Computed values

## LiSnP in P6$_3$mc, No. 186
DFT-r2SCAN results
volume: 24.2 Å³ per atom

## SrCaPd2Zn in Imm2, (011) surface, ending in Ca over Pd
DFT-r2SCAN results
work function: 3.02 eV

## Cu$_{11}$O$_8$(AsO$_4$)$_2$ in P-1, No. 2
DFT-r2SCAN results
density: 5.86 g/cm³
energy above competing phases: 39 meV/atom
cohesive energy: 4.11 eV/atom

## Bi4Ge3O12 in I4/mmm, +4.5% uniaxial strain along [110]
HSE06+D3(BJ) results
theoretical smallest direct gap: 2.987 eV
median energy of the optical transitions: 7.838 eV
experiment: unstrained Bi4Ge3O12 (eulytite, I-43d): band gap = 4.1 eV (298 K, approximate)

## RbCaCuH4 in P21/m
DFT-r2SCAN results
electrons per atom (filled shells, Rb 4p): 6.0
band centre from the valence band top (filled shells, Rb 4p): -11.16 eV
electrons per atom (filled shells, Cu 3d): 9.8
band centre from the valence band top (filled shells, Cu 3d): -1.77 eV
electrons per atom (filled shells, H 1s): 1.5
band centre from the valence band top (filled shells, H 1s): -2.85 eV

## Cs2KGdF6 in I4/m
DFT-r2SCAN results
other spins edge below the valence band top: 0.86 eV
other spins edge above the conduction band bottom: 0.22 eV

## P-31m CdAs$_2$O$_6$ (10-11) with a F-43m InSb (110) overlayer
r2SCAN+rVV10 with HSE06 band edges results
valence offset (film less substrate): 3.59 eV
conduction offset (film less substrate): -0.54 eV

## CoNi$_2$Ir in Pmm2, No. 25
DFT-r2SCAN results
interband ε2 (0.5 eV): 82
interband ε2 (0.75 eV): 53
interband ε2 (1 eV): 51
interband ε2 (1.25 eV): 48
interband ε2 (1.5 eV): 48
interband ε2 (2 eV): 37